Calculations on the 193Ir Mössbauer spectrum of Nb$_2$IrSe$_6$ (C2/m) with r²SCAN+rVV10 yield an isomer shift at Ir nuclei with respect to a metallic Ir absorber of -1.03 mm/s.
With r²SCAN+U, we obtain for HoCu3Fe4O12 (Im-3) a highest spin magnetic moment μ$_{spin}$ in any atom-centred sphere with 4f moments left out of 3.89 μB and a stabilization energy of the best altermagnetic state over the best competing magnetic state of -59 meV per magnetic atom.
With DFT-HSE06, we obtain for Hf$_2$TiRuO$_8$ (C2/m) a magnetic moment of 0.17 μ_B/atom.
With DFT-r2SCAN, we obtain for AlB2-type ThNi$_2$ an E$_{form}$ of -0.37 eV per atom.